Crystal & Symmetry & Functional & Result \\
\hline
CaCl$_{2}$ (calcium dichloride) & Fm$\bar{3}$m, cubic & r²SCAN+rVV10 & magnetic moment per formula unit 0.00 μB \\
IrAs2 & P-1 & r²SCAN+D4 & total magnetic moment 0.00 μB per formula unit \\
SrHg3Bi & P1 & r²SCAN & magnetic moment per formula unit 0.00 μB \\
AlTaO$_{4}$ (aluminum orthotantalate) & C2, monoclinic & PBE & total magnetic moment 0.00 μB per formula unit \\